crystal	space group	case	theory	remark	result
Al2InSb3	I-4m2, No. 119	-	GGA-PBEsol	-	lowest optical phonon at the zone centre (negative if imaginary) 44.53 cm⁻¹; mean lattice thermal conductivity at 300 K 12.44 W/(m K); lattice thermal conductivity across the c axis at 300 K 14.22 W/(m K); mean lattice thermal conductivity at 300 K with a single isotope of each element 12.55 W/(m K)
Cl4ORbTa	P4, No. 75	-	r2SCAN, of the electrons alone, at long wavelengths	-	birefringence 0.025; refractive index 1.794
BaBe2Cl6	C2	-	r2SCAN meta-GGA	-	density 2.87 g/cm³; energy above competing phases 36 meV/atom; cohesive energy 3.99 eV/atom
HfNi2O6Ti	R3, No. 146	Sb replacing Ni (site 2 of 2), on 1 of 8 sublattice sites	GGA-PBE	doubtful	net spin moment of the cell 13 μB